HSE06 predicts that Hg4Cd3Se2Te5 [R3m] has a volume of the conventional unit cell (hexagonal axes) of 1409 Å³ and a number of atoms in the cell of 42. r²SCAN predicts that CsCuBeS2 [Cmme] has a volume of the conventional unit cell of 449.6 Å³, a number of formula units Z of 4 and a volume per atom of 22.48 Å³. r²SCAN predicts that Y₂MoO₅ [Pnma, orthorhombic] has a volume of the conventional unit cell (32 atoms) of 444.2 Å³. r²SCAN gives Ta2WTi3 [Amm2] a volume of the conventional unit cell (Z = 2) of 206.1 Å³. PBEsol predicts that CsLuSeTe [R3m, rhombohedral] has a volume of the conventional unit cell (hexagonal axes, 12 atoms) of 400.3 Å³ and a volume per atom of 33.36 Å³. LDA predicts that Ca₂AlTaO₆ [I4/m, tetragonal] has a volume of the conventional unit cell of 215.5 Å³ and a number of atoms in the cell of 20. PBEsol predicts that Zn₂VO₄ [C2/m, monoclinic] has a volume of the conventional unit cell (14 atoms) of 156.3 Å³ and a volume per atom of 11.16 Å³. HSE06 gives Mg₃Zn₂Se₂Te₃ [Imm2, orthorhombic] a volume of the conventional unit cell of 580.8 Å³, a number of formula units Z of 2 and a volume per atom of 29.04 Å³. LDA gives Zn₃S₂Te [P3m1, trigonal] a volume of the conventional unit cell (6 atoms) of 127.9 Å³. r²SCAN gives MgAl(HPO₄)(PO₄)·2H₂O [P2₁, monoclinic] a volume of the conventional unit cell of 375.1 Å³ and a number of formula units Z of 2. r²SCAN predicts that MnCuAuZn [F4̄3m, cubic] has a volume of the conventional unit cell (16 atoms) of 232.3 Å³. r²SCAN predicts that BaAl₂ [P6/mmm, hexagonal] has a volume of the conventional unit cell of 95.04 Å³, a number of atoms in the cell of 3 and a volume per atom of 31.68 Å³. PBEsol gives CuSnF₆ [R3̄, rhombohedral] a volume of the conventional unit cell (hexagonal axes, Z = 3) of 322.5 Å³. r²SCAN predicts that Ti₂TaN₃ [P6₃/mmc, hexagonal] has a volume of the conventional unit cell (Z = 2) of 118.3 Å³ and a volume per atom of 9.860 Å³. r²SCAN predicts that KVO₃ [Pnma, orthorhombic] has a volume of the conventional unit cell of 318.0 Å³ and a number of formula units Z of 4. r²SCAN gives Ni₆SnSb [P4/mmm, tetragonal] a volume of the conventional unit cell of 100.3 Å³ and a number of atoms in the cell of 8. AM05 gives RuCo2Al3 [P4/mmm] a volume of the conventional unit cell (Z = 1) of 71.63 Å³ and a volume per atom of 11.94 Å³. MACE-MPA-0 (machine-learned potential) gives BaSrNH [Cm] a volume of the conventional unit cell (Z = 6) of 537.3 Å³ and a volume per atom of 22.39 Å³. WC predicts that spinel CdAl₂S₄ [Fd3̄m, cubic] has a volume of the conventional unit cell of 1078 Å³ and a number of formula units Z of 8. PBE predicts that Ti₃Co₂₀B₆ [Fm3̄m, cubic] has a volume of the conventional unit cell of 1151 Å³ and a number of formula units Z of 4. r²SCAN gives RaNiO₃ [P4mm, tetragonal] a volume of the conventional unit cell (Z = 1) of 63.50 Å³. rVV10 gives Hg₄At₃Br₅ [Cm, monoclinic] a volume of the conventional unit cell of 854.5 Å³, a number of formula units Z of 2 and a volume per atom of 35.60 Å³. r²SCAN predicts that InBiTe₂ [R3̄m, rhombohedral] has a volume of the conventional unit cell (hexagonal axes) of 404.7 Å³ and a number of atoms in the cell of 12. MACE-MPA-0+D3(BJ) (machine-learned potential) predicts that SbAs₃O₂S₄ [Cm, monoclinic] has a volume of the conventional unit cell of 380.0 Å³ and a number of formula units Z of 2. rigid-ion Morse (force field) gives SrTiO3 [R-3c] (remark: doubtful) a volume of the conventional unit cell (hexagonal axes, Z = 6) of 362.1 Å³. PBEsol predicts that NaTa2In [P4/nmm] has a volume of the conventional unit cell (Z = 2) of 175.2 Å³. r2SCAN+rVV10 gives BaSr₃H₄I₄ [Pmm2, orthorhombic] a volume of the conventional unit cell of 315.4 Å³ and a number of formula units Z of 1. MACE-MPA-0 (machine-learned potential) gives PdO [P6₃mc, hexagonal] a volume of the conventional unit cell (Z = 2) of 50.33 Å³. Stillinger-Weber (force field) gives Cd4Hg3S6Se [R3m] a volume of the conventional unit cell (hexagonal axes, Z = 3) of 1065 Å³. r2SCAN+rVV10 predicts that anti-Ruddlesden-Popper Sr₄P₂O [I4/mmm, tetragonal] has a volume of the conventional unit cell (14 atoms) of 365.1 Å³. r²SCAN predicts that CsKTeBr4I2 [I-4m2] has a volume of the conventional unit cell of 712.4 Å³ and a number of formula units Z of 2. SevenNet-l3i5 (machine-learned potential) predicts that MgScCH [P4/mmm, tetragonal] has a volume of the conventional unit cell (Z = 1) of 46.02 Å³ and a volume per atom of 11.50 Å³.